Simulation summary

Measurements on Rb2CO3 (P21/c) find a formation enthalpy of -1133 kJ/mol, or -1.957 eV/atom (298 K). With vdW-DF2, we obtain for Rb2CO3 in P21/c an E_f of -1.91 eV atom⁻¹.